{"compound": "orthorhombic K2NaGaP2", "space_group": "Ibam", "method": "r2SCAN", "unit-cell volume [Å³]": 608.6, "number of formula units Z": 4}
{"compound": "monoclinic Hf2TiSe6", "space_group": "C2/m", "method": "r²SCAN+D3(BJ)", "unit-cell volume (Z = 2) [Å³]": 446.2, "volume per atom [Å³]": 24.79}
{"compound": "monoclinic Rh2IrSb3Te3", "space_group": "P2_1", "method": "r2SCAN", "unit-cell volume [Å³]": 407.5, "number of atoms in the cell": 18}
{"compound": "trigonal Al2Tl2OSe3", "space_group": "P3m1", "method": "PBEsol", "unit-cell volume (8 atoms) [Å³]": 160.5}
{"compound": "tetragonal BaPtAl3", "space_group": "I4mm", "method": "optPBE-vdW", "unit-cell volume (10 atoms) [Å³]": 225.9, "volume per atom [Å³]": 22.59}
{"compound": "orthorhombic In2TlAl2Sb5", "space_group": "Imm2", "method": "r2SCAN", "unit-cell volume (Z = 2) [Å³]": 662.6, "volume per atom [Å³]": 33.13}
{"compound": "HgBe4SSe4", "space_group": "R3m", "method": "PBEsol", "unit-cell volume (hexagonal axes, 30 atoms) [Å³]": 550.9, "volume per atom [Å³]": 18.36}
{"compound": "orthorhombic Pt2AgZn", "space_group": "Pmmm", "method": "PBEsol", "unit-cell volume (4 atoms) [Å³]": 59.66}
{"compound": "orthorhombic Th2Cu2Tl", "space_group": "Cmmm", "method": "r2SCAN", "unit-cell volume [Å³]": 233.1, "number of atoms in the cell": 10, "volume per atom [Å³]": 23.31}
{"compound": "monoclinic ordered Hg0.25Zn0.75O", "space_group": "P2_1", "method": "r²SCAN+rVV10", "unit-cell volume (16 atoms) [Å³]": 206.7}
{"compound": "rhombohedral InSbO3", "space_group": "R3m", "method": "r2SCAN", "unit-cell volume (hexagonal axes, 15 atoms) [Å³]": 237.4, "volume per atom [Å³]": 15.83}
{"compound": "Nb4As3P", "space_group": "Cm", "method": "PBEsol", "unit-cell volume [Å³]": 267.8, "number of formula units Z": 2, "volume per atom [Å³]": 16.74}